Calculated properties

r²SCAN with spin–orbit coupling run on cubic Li2IrGa (F-43m), n-type conduction (remark: The undoped crystal's own electrons and holes change the coefficient by 10 μV/K or more up to 10²¹ per cm³ at 300 K, up to 10²¹ at 600 K and up to 10²¹ at 900 K, and the second set's often at heavier doping and lower temperature too. Those values hang on the overlap, and on giving electrons and holes the same relaxation time. HSE06 gives these bands no gap) finished: Seebeck coefficient at 300 K (doping 1e+18 per cm³) = -5 μV/K, Seebeck coefficient at 300 K (doping 1e+19 per cm³) = -5 μV/K, Seebeck coefficient at 300 K (doping 1e+20 per cm³) = -4 μV/K, Seebeck coefficient at 300 K (doping 1e+21 per cm³) = -4 μV/K
r²SCAN+rVV10 run on tetragonal Sr2MgZnBi4 (I-4m2) finished: electrons per atom (filled shells, Zn 3d) = 10, band centre from the Fermi level (filled shells, Zn 3d) = -7.80 eV, electrons per atom (filled shells, Bi 6s) = 1.8, band centre from the Fermi level (filled shells, Bi 6s) = -10.92 eV, electrons per atom (filled shells, Bi 6p) = 4.2, band centre from the Fermi level (filled shells, Bi 6p) = -2.37 eV
r2SCAN meta-GGA run on cubic Ag3VTe4 (P-43m) finished: volume = 33 Å³ per atom
r²SCAN+rVV10 run on trigonal ZrRuI6 (P31m) finished: electron density of states mass = 3.2 m_e, effective density of conduction states at 300 K = 1.4e+20 per cm³, distance to the next conduction band = 0.08 eV, hole mass = 8.2 m_e, hole density of states mass = 18 m_e, effective density of valence states at 300 K = 2e+21 per cm³
r2SCAN meta-GGA run on La2Y2In (R-3m) finished: shear modulus = 21.6 GPa, Young's modulus = 54.3 GPa, Poisson ratio = 0.26, density = 5.67 g/cm³, hydrostatic bulk modulus = 37.0 GPa, universal anisotropy index = 2.2
r2SCAN meta-GGA run on cubic Zr4CoGa12 (Im-3m) finished: interband ε2 (0.5 eV) = 94, interband ε2 (0.75 eV) = 46, interband ε2 (1 eV) = 51, interband ε2 (1.25 eV) = 42, interband ε2 (1.5 eV) = 27, interband ε2 (2 eV) = 19
PBEsol+D3(BJ) run on trigonal Cd5HgZn2Te8 (P3m1) finished: theoretical band gap = 0.3 eV
r2SCAN meta-GGA run on tetragonal AgAu2Zn2 (P4/mbm) finished: nearest neighbours (Au–Zn) = 2.59 Å, nearest neighbours (Ag–Au) = 2.89 Å
r2SCAN meta-GGA run on trigonal ScPd2ZnGa2 (P-3m1) finished: absorption of a small sphere in water (400 to 700 nm) = 23 μm²/μm³, absorption of a small sphere in water (700 to 1350 nm) = 4.9 μm²/μm³
HSE06 hybrid DFT run on Ba3NbV2O9 (Cm) finished: sizes of the largest moments within atomic spheres (V) = 1.47 μB
rev-vdW-DF2 run on orthorhombic GaAlSe3 (Cmc21), -1.2% (010) biaxial strain finished: mean electron effective mass = 0.37 electron masses
non-SCC DFTB (tight binding) run on SiO2 (C2), +0.75% uniaxial strain along [100] finished: energy relative to the unstrained cell = 0.174 meV/atom, uniaxial stress, positive in tension = 0.464 GPa
r²SCAN with HSE06 band edges run on Ca2Al2Sn2O9 (Pbcn), Sm on Ca's site, in the growth that favours it most (remark: further charges may be stable) finished: formation energy with Fermi level at valence band top (charge +1) = -3.15 eV, formation energy with Fermi level at valence band top (charge -1) = 6.73 eV
r2SCAN meta-GGA run on orthorhombic KNaCd2BiAs (Imm2) finished: density = 5.426 g/cm³, mean distance to the nearest neighbour = 3.032 Å, lattice constant a = 6.524 Å, lattice constant b = 6.617 Å, lattice constant c = 16.19 Å, mean distance from Bi to its 4 nearest neighbours = 3.032 Å
rVV10 run on trigonal Zr4S3SeTe4 (P3m1), keeping the Sn4S3SeTe4 lattice (remark: doubtful: the gap is so narrow that the bands may be crossed or inverted) finished: theoretical smallest direct gap = 0.345 eV
HSE06 hybrid DFT run on TlPb2CeBr8 (P2/m) finished: sizes of the largest moments within atomic spheres (Ce) = 0.99 μB
HSE06 hybrid DFT run on trigonal CsLiHg4Bi2 (P3m1), keeping the CsNa4LiBi2 lattice finished: theoretical band gap = 0.0 eV
r2SCAN meta-GGA run on tetragonal Ti2Pd2Cu2InGa (P-4m2) finished: electrons per atom (filled shells, In 5s) = 1.2, band centre from the Fermi level (filled shells, In 5s) = -6.62 eV, electrons per atom (filled shells, In 5p) = 2.8, band centre from the Fermi level (filled shells, In 5p) = -3.17 eV, electrons per atom (filled shells, Ga 4s) = 1.2, band centre from the Fermi level (filled shells, Ga 4s) = -7.28 eV
HSE06 hybrid DFT run on monoclinic Tl2Ag2TeS4 (C2/m) finished: theoretical least direct gap = 0.87 eV, theoretical band gap with spin-orbit coupling = 0.50 eV, theoretical least direct gap with spin-orbit coupling = 0.84 eV
r2SCAN meta-GGA run on tetragonal CaCu2Al2 (I4/mmm) finished: colour CIELAB (L*) = 86, colour CIELAB (a*) = -2, colour CIELAB (b*) = 8, colour CIELAB (C*) = 9
r2SCAN meta-GGA run on monoclinic Ca2Cu7Al3(001) surface (P2/m) finished: surface energy = 1.2 J/m²
r2SCAN meta-GGA run on orthorhombic PdAu2Bi (Pmmn) finished: unscreened plasma energy of free electrons = 4.71 eV, least unscreened plasma energy over polarisations = 4.04 eV, lowest plasmon = 10.78 eV, plasmonic quality −ε1/ε2 at 633 nm = 0.43, sunlight absorbed by an opaque piece = 34 %, daylight through a 10 nm film = 21 %
HSE06 hybrid DFT run on ScLiAlSn (Pmmm) finished: theoretical band gap = 0.0 eV
r²SCAN+rVV10 shifted to the HSE06 gap run on monoclinic Ba2Sb2O2Se3 (C2/m) finished: refractive index at long wavelengths = 3.07, electronic permittivity = 9.44, refractive index at 589 nm = 4.24, birefringence at long wavelengths = 1.227, birefringence at 589 nm = 3.322, onset of direct absorption at 1 per μm = 1.50 eV
HSE06 hybrid DFT run on triclinic RbGaBr6 (P1), Br-site Cl (site 1 of 6), dopant: Cl, 2.78% finished: theoretical widest gap near the Fermi level = 3.414 eV, theoretical gap between filled and empty levels = 3.414 eV
r²SCAN+rVV10 run on monoclinic Cs2Cu2PaS4 (C2/m) finished: electrons per atom (filled shells, Cs 5p) = 5.9, band centre from the valence band top (filled shells, Cs 5p) = -10.38 eV, electrons per atom (filled shells, Cu 3d) = 9.7, band centre from the valence band top (filled shells, Cu 3d) = -3.29 eV, electrons per atom (filled shells, Pa 6d) = 2.7, electrons per atom (filled shells, Pa 5f) = 1.8
SOGGA run on orthorhombic WAg2Ni (Pmmm) finished: density of states within about 0.2 eV of the Fermi level = 0.829 states/eV per atom, mean Fermi velocity = 3.108 10⁵ m/s
HSE06 hybrid DFT run on tetragonal AlGaSe5 (I-4) finished: volume = 25 Å³ per atom
DFT-LDA run on trigonal ordered Hg0.5Zn0.5S (P3m1) finished: hole mass (harmonic mean over directions) = 0.174 m_e, shear modulus (Hill average) = 23.67 GPa, Young's modulus (Hill average) = 64.07 GPa, elastic constant C11 = 97.86 GPa, elastic constant C12 = 55.39 GPa
r2SCAN meta-GGA run on Zr6AuTe2 (P-62m) finished: electrons per atom (filled shells, Te 5p) = 4.2, band centre from the Fermi level (filled shells, Te 5p) = -5.22 eV
r²SCAN+rVV10 run on orthorhombic In5SnBi2 (Pbam) finished: mean Bader basin volume (In) = 26.1 Å³, mean Bader basin volume (Sn) = 27.8 Å³, mean Bader basin volume (Bi) = 31.6 Å³
r²SCAN with HSE06 band edges run on triclinic Ag6Mo10O33 (P-1), H interstitial (remark: further charges may be stable) finished: zero phonon line (hole capture at charge 0) = 2.03 eV, relaxation energy (hole capture at charge 0) = 0.57 eV, mean phonon energy (hole capture at charge 0) = 79 meV, classical barrier to nonradiative capture (hole capture at charge 0) = 0.94 eV, emission peak if radiative (hole capture at charge 0) = 1.46 eV, emission width at 300 K (hole capture at charge 0) = 0.52 eV